DFT results

Mn12O7F17 (P1, triclinic) by r2SCAN+U → energy above hull 54 meV/atom, states at Fermi level 0.14 per eV per atom, unenhanced Sommerfeld coefficient 12.2 mJ/(mol K²), density 4.32 g/cm³
La2Mg12Ag7 (P-6, hexagonal) by r2SCAN meta-GGA → energy above hull 20 meV/atom, cohesive energy 2.49 eV/atom, states at Fermi level 0.50 per eV per atom, unenhanced Sommerfeld coefficient 25.0 mJ/(mol K²), density 4.73 g/cm³
Cu7Se2S2 (Cmmm, orthorhombic) by r2SCAN meta-GGA → energy above hull 72 meV/atom, cohesive energy 3.61 eV/atom, states at Fermi level 0.52 per eV per atom, unenhanced Sommerfeld coefficient 13.5 mJ/(mol K²), density 6.33 g/cm³
TiCrC (P-62m) by r2SCAN meta-GGA → energy above hull 300 meV/atom, cohesive energy 5.62 eV/atom, states at Fermi level 0.21 per eV per atom, unenhanced Sommerfeld coefficient 1.50 mJ/(mol K²), density 6.09 g/cm³
Hf2TaN4 (Fd-3m) by r2SCAN meta-GGA → energy above hull 104 meV/atom, cohesive energy 7.27 eV/atom, states at Fermi level 0.39 per eV per atom, unenhanced Sommerfeld coefficient 6.44 mJ/(mol K²), density 11.08 g/cm³, formation energy with spin-orbit coupling -1.577 eV/atom
Sr3Ca3Ag4 (Amm2) by r2SCAN meta-GGA → energy above hull 9 meV/atom, cohesive energy 2.56 eV/atom, states at Fermi level 0.77 per eV per atom, unenhanced Sommerfeld coefficient 18.2 mJ/(mol K²), density 4.25 g/cm³
Ca3Mg3In8 (Immm, orthorhombic) by r2SCAN meta-GGA → energy above hull 40 meV/atom, cohesive energy 2.57 eV/atom, states at Fermi level 0.31 per eV per atom, unenhanced Sommerfeld coefficient 10.4 mJ/(mol K²), density 5.09 g/cm³
Rb4K2Hg2O (C2/m) by r2SCAN meta-GGA → energy above hull 42 meV/atom, cohesive energy 1.40 eV/atom, states at Fermi level 0.51 per eV per atom, unenhanced Sommerfeld coefficient 10.89 mJ/(mol K²), density 3.36 g/cm³, formation energy with spin-orbit coupling -0.466 eV/atom
CaLaAgSi3 (Fmmm) by r2SCAN meta-GGA → energy above hull 37 meV/atom, cohesive energy 4.41 eV/atom, states at Fermi level 0.48 per eV per atom, unenhanced Sommerfeld coefficient 6.72 mJ/(mol K²), density 4.63 g/cm³
MnZr4S8 (F-43m) by r2SCAN meta-GGA → energy above hull 14 meV/atom, cohesive energy 5.52 eV/atom, states at Fermi level 0.52 per eV per atom, unenhanced Sommerfeld coefficient 15.7 mJ/(mol K²), density 3.83 g/cm³
LaTiSn3 (P63/mmc, hexagonal) by r2SCAN meta-GGA → energy above hull 0.0 meV/atom, cohesive energy 4.27 eV/atom, states at Fermi level 0.29 per eV per atom, unenhanced Sommerfeld coefficient 3.40 mJ/(mol K²), density 7.04 g/cm³, formation energy with spin-orbit coupling -0.597 eV/atom
ZrNbW (Imma) by r2SCAN meta-GGA → energy above hull 37 meV/atom, cohesive energy 6.73 eV/atom, states at Fermi level 1.01 per eV per atom, unenhanced Sommerfeld coefficient 7.14 mJ/(mol K²), density 10.56 g/cm³, formation energy with spin-orbit coupling -0.022 eV/atom
Ta4GeC2 (Cmcm, orthorhombic) by r2SCAN meta-GGA → energy above hull 61 meV/atom, cohesive energy 7.83 eV/atom, states at Fermi level 0.34 per eV per atom, unenhanced Sommerfeld coefficient 5.67 mJ/(mol K²), density 14.2 g/cm³, formation energy with spin-orbit coupling -0.555 eV/atom
Sc6Mn2Sn (Immm) by r2SCAN meta-GGA → energy above hull 57 meV/atom, cohesive energy 3.98 eV/atom, states at Fermi level 0.89 per eV per atom, unenhanced Sommerfeld coefficient 18.81 mJ/(mol K²), density 4.21 g/cm³, formation energy with spin-orbit coupling -0.215 eV/atom
CaRh4As2 (P42/mnm, tetragonal) by r2SCAN meta-GGA → energy above hull 35 meV/atom, cohesive energy 4.91 eV/atom, states at Fermi level 0.51 per eV per atom, unenhanced Sommerfeld coefficient 8.47 mJ/(mol K²), density 8.80 g/cm³
Pd4ZnIn3 (P4/mmm, tetragonal) by r2SCAN meta-GGA → energy above hull 22 meV/atom, cohesive energy 3.69 eV/atom, states at Fermi level 0.33 per eV per atom, unenhanced Sommerfeld coefficient 6.24 mJ/(mol K²), density 10.47 g/cm³
ScTiP (Pnma, orthorhombic) by r2SCAN meta-GGA → energy above hull 24 meV/atom, cohesive energy 5.25 eV/atom, states at Fermi level 0.46 per eV per atom, unenhanced Sommerfeld coefficient 3.27 mJ/(mol K²), density 4.11 g/cm³
Sr2Mg3Zn6 (Cmmm) by r2SCAN meta-GGA → energy above hull 75 meV/atom, cohesive energy 1.72 eV/atom, states at Fermi level 0.48 per eV per atom, unenhanced Sommerfeld coefficient 12.3 mJ/(mol K²), density 4.10 g/cm³
W3FeB4 (Pmm2, orthorhombic) by r2SCAN meta-GGA → energy above hull 48 meV/atom, cohesive energy 6.99 eV/atom, states at Fermi level 0.25 per eV per atom, unenhanced Sommerfeld coefficient 4.64 mJ/(mol K²), density 13.63 g/cm³, formation energy with spin-orbit coupling -0.308 eV/atom
LiC6 (P6/mmm) by r2SCAN meta-GGA → energy above hull 2 meV/atom, cohesive energy 6.78 eV/atom, states at Fermi level 0.16 per eV per atom, unenhanced Sommerfeld coefficient 2.59 mJ/(mol K²), density 2.22 g/cm³; vs experimental value: Sommerfeld coefficient = 3.003 mJ/(mol K²) (low-temperature specific heat)
Ba2Pd3Zn5 (Ibam) by r2SCAN meta-GGA → energy above hull 45 meV/atom, cohesive energy 2.83 eV/atom, states at Fermi level 0.38 per eV per atom, unenhanced Sommerfeld coefficient 9.1 mJ/(mol K²), density 7.19 g/cm³
V6Mo5Mn (Immm) by r2SCAN meta-GGA → energy above hull 26 meV/atom, cohesive energy 5.07 eV/atom, states at Fermi level 0.64 per eV per atom, unenhanced Sommerfeld coefficient 18.1 mJ/(mol K²), density 8.25 g/cm³
TiAg3Au12 (P4/mmm, tetragonal) by r2SCAN meta-GGA → energy above hull 35 meV/atom, cohesive energy 3.50 eV/atom, states at Fermi level 0.38 per eV per atom, unenhanced Sommerfeld coefficient 14.2 mJ/(mol K²), density 16.32 g/cm³, formation energy with spin-orbit coupling -0.109 eV/atom
HfZrSi2 (Amm2, orthorhombic) by r2SCAN meta-GGA → energy above hull 3 meV/atom, cohesive energy 6.26 eV/atom, states at Fermi level 0.23 per eV per atom, unenhanced Sommerfeld coefficient 2.16 mJ/(mol K²), density 7.85 g/cm³, formation energy with spin-orbit coupling -0.917 eV/atom
CaNiGe (I41md, tetragonal) by r2SCAN meta-GGA → energy above hull 48 meV/atom, cohesive energy 4.08 eV/atom, states at Fermi level 0.51 per eV per atom, unenhanced Sommerfeld coefficient 3.63 mJ/(mol K²), density 4.83 g/cm³
Ti3TaAl2C2 (P3m1, trigonal) by r2SCAN meta-GGA → energy above hull 2 meV/atom, cohesive energy 6.32 eV/atom, states at Fermi level 0.34 per eV per atom, unenhanced Sommerfeld coefficient 6.32 mJ/(mol K²), density 6.00 g/cm³, formation energy with spin-orbit coupling -0.764 eV/atom
LaRhAgGa2 (P4/nmm, tetragonal) by r2SCAN meta-GGA → energy above hull 49 meV/atom, cohesive energy 4.23 eV/atom, states at Fermi level 0.51 per eV per atom, unenhanced Sommerfeld coefficient 6.00 mJ/(mol K²), density 8.11 g/cm³
CsNa4Cu3Cl12 (Im-3) by r2SCAN+rVV10 → energy above hull 51 meV/atom, cohesive energy 3.10 eV/atom, states at Fermi level 0.73 per eV per atom, unenhanced Sommerfeld coefficient 34.2 mJ/(mol K²), density 2.96 g/cm³
SrZnIn (C2/m, monoclinic) by r2SCAN meta-GGA → energy above hull 12 meV/atom, cohesive energy 2.33 eV/atom, states at Fermi level 0.51 per eV per atom, unenhanced Sommerfeld coefficient 3.57 mJ/(mol K²), density 5.58 g/cm³
La6YMg5 (Cmmm) by r2SCAN meta-GGA → energy above hull 35 meV/atom, cohesive energy 3.09 eV/atom, states at Fermi level 1.04 per eV per atom, unenhanced Sommerfeld coefficient 29.4 mJ/(mol K²), density 4.49 g/cm³
Rh5Ga4Sn (P4/mmm, tetragonal) by r2SCAN meta-GGA → energy above hull 44 meV/atom, cohesive energy 4.82 eV/atom, states at Fermi level 0.30 per eV per atom, unenhanced Sommerfeld coefficient 7.2 mJ/(mol K²), density 10.65 g/cm³, formation energy with spin-orbit coupling -0.632 eV/atom
InTiTe2 (P-3m1, trigonal) by r2SCAN+rVV10 → energy above hull 80 meV/atom, cohesive energy 3.72 eV/atom, states at Fermi level 0.38 per eV per atom, unenhanced Sommerfeld coefficient 3.64 mJ/(mol K²), density 6.24 g/cm³, formation energy with spin-orbit coupling -0.571 eV/atom